First-principles data

DFT (r2SCAN) run on Ni3Cu3Ga2 (space group #47) finished: unit cell volume (Z = 1) = 92.05 Å³, volume per atom = 11.51 Å³
optB86b-vdW run on 2H-tantalum ditelluride finished: cell volume = 158.4 Å³, number of formula units Z = 2
PET-OMat-S (machine-learned potential) run on KRb3Li4Te4 (space group I4mm) finished: unit cell volume = 777.0 Å³, number of formula units Z = 2
DFT (PBE) run on cubic Laves phase ScAl2 finished: unit cell volume = 436.7 Å³, number of formula units Z = 8
DFT (r2SCAN) run on ordered Hf0.5Ti0.5N (space group #141) finished: unit-cell volume (16 atoms) = 170.6 Å³, volume per atom = 10.66 Å³
DFT (PBE) run on Cd2OTe (space group P3m1) finished: cell volume V (4 atoms) = 101.0 Å³, volume per atom = 25.24 Å³
MACE-MPA-0 (machine-learned potential) run on NiAg2In (space group I4/mmm) finished: volume of the conventional unit cell = 135.5 Å³, number of formula units Z = 2
hybrid DFT (HSE06) run on Zn3Al3SbAs2Se3 (space group #8) finished: cell volume V = 578.0 Å³, number of formula units Z = 2
DFT (r2SCAN) run on Sc5FeSb3 (space group P63/mcm) finished: volume of the unit cell (Z = 2) = 382.3 Å³
DFT (r2SCAN) run on CdPdO2 (space group Pmna) finished: unit cell volume = 112.2 Å³, number of atoms in the cell = 8, volume per atom = 14.02 Å³
revPBE run on zinc-blende silicon carbide finished: unit-cell volume = 85.45 Å³, number of formula units Z = 4
DFT (PBE) run on zirconia (space group #29) finished: volume of the unit cell = 139.3 Å³, number of atoms in the cell = 12
DFT (r2SCAN) run on Ba2Mg4Zn3In (space group #115) finished: unit cell volume = 272.4 Å³, number of formula units Z = 1, volume per atom = 27.24 Å³
DFT (r2SCAN) run on LiScCl2 (space group P63/mmc) finished: unit cell volume = 139.5 Å³, number of atoms in the cell = 8
DFT (r2SCAN) run on YTiVO6 (space group P21/c) finished: unit cell volume (Z = 4) = 397.4 Å³, volume per atom = 11.04 Å³
DFT (r2SCAN) run on ordered Mg0.5Cd0.25Zn0.25Te (space group #121) finished: cell volume (16 atoms) = 524.1 Å³